Calculated properties

formula & symmetry & system & theory & remark & result \\
\hline
(100)-oriented platinum manganese surface & P4/mmm & outermost layer a half layer of Mn, subsurface Pt & r2SCAN meta-GGA & - & displacement of surface manganese atoms away from the middle of the slab -0.09 Å \\
Co$_{2}$PdNb$_{4}$Se$_{12}$ (cobalt palladium niobium selenide) & C2/m & n-type carriers & r2SCAN+SOC & The undoped crystal's own electrons and holes change the coefficient by 10 μV/K or more up to 10²⁰ per cm³ at 300 K, up to 10²⁰ at 600 K and up to 10²⁰ at 900 K, and the second set's often at heavier doping and lower temperature too. Those values hang on the overlap, and on giving electrons and holes the same relaxation time. r2SCAN can close a real gap & max. power factor/τ (T = 600 K) 4.4 ×10¹⁰ W/(m K² s); max. power factor/τ (T = 900 K) 5.9 ×10¹⁰ W/(m K² s) \\
HgZn2Be2Te5 & I-4m2 & - & r2SCAN+rVV10 & - & density ρ 6.05 g/cm3; energy relative to competing phases 34 meV per atom; cohesive energy (E$_{coh}$) 2.82 eV/atom \\
SbSe & P-3m1 & substitutional S on the Se site (site 3 of 3), on 1 of 24 sublattice sites & SOGGA11-X & doubtful & computed max. energy gap near E$_{F}$ 0.567 eV; computed gap between the highest occupied and lowest unoccupied levels 0.567 eV \\
(Br$_{3}$)(AsF$_{6}$) & P-1 & - & r2SCAN+rVV10 & - & per-atom electron population of the occupied As(4s) states 0.6; normalized first moment of the occupied As 4s projected density of states about the VBM -10.33 eV; per-atom electron population of the occupied As(4p) states 0.9; normalized first moment of the occupied As 4p projected density of states about the VBM -6.57 eV; per-atom electron population of the occupied Br(4p) states 4.6; normalized first moment of the occupied Br 4p projected density of states about the VBM -2.35 eV \\
PbGaTaO5 & C2/c & - & HSE06 hybrid DFT & - & computed VBM–CBM gap 4.00 eV \\
EuTiO$_{3}$Cl & C2/m & - & HSE06 hybrid DFT & - & computed VBM–CBM gap 3.06 eV \\
Cs3SrMg2H9 & P-3m1 & - & r2SCAN meta-GGA & - & basal-plane hole effective mass 1.8 m₀; hole effective mass along c 1.9 m₀ \\
Ba4ZnGa & P4/mmm & - & r2SCAN+rVV10 & - & minimum Ba–Ga interatomic distance 3.46 Å; minimum Ba–Zn interatomic distance 3.47 Å \\
TmCuGe & P63/mmc & - & r2SCAN meta-GGA & - & shear modulus 63.0 GPa; modulus of elasticity 157 GPa; ν 0.24; density ρ 9.25 g/cm3; bulk modulus (K) 96.3 GPa; elastic anisotropy index Aᵁ 0.40 \\
CsSbTe$_{2}$ & R-3m & - & mBJ & - & computed VBM–CBM gap 1.05 eV \\
K$_{3}$Ag$_{3}$Bi$_{2}$ intermetallic & R-3m & - & r2SCAN shifted to the HSE06 gap+SOC & - & n$_{⊥c}$ (λ = 589 nm) 4.48; refractive index n in the crystallographic c direction at λ = 589 nm 5.23 \\
Cu$_{7}$InCr$_{8}$O$_{32}$ (copper indium chromium oxide) & P-1 & - & r2SCANh & - & density ρ 4.20 g/cm3; energy relative to competing phases 12 meV per atom \\
PS$_{2}$ & C2 & - & r2SCAN+rVV10 & - & effective mass of holes in the b direction 0.68 m₀; m$_{h}$* (9° from a) 1.2 m₀; m* of holes at 9° from the normal to (001) 7.5 m₀ \\
Sn2Nb2O7 & C2/m & (11-1) surface, ending in 2 O over SnNb, from the bulk band edges & r2SCAN meta-GGA & - & surface ionization potential (IP) 6.90 eV \\
C$_{8}$H$_{4}$F$_{4}$N$_{2}$O & P-1 & - & r2SCAN+SOC & - & valence-band spin splitting 0.00 meV; valence-band spin-splitting coefficient α 0.00 eV Å; conduction-band spin splitting 0.00 meV; spin-splitting coefficient α$_{CB}$ 0.00 eV Å \\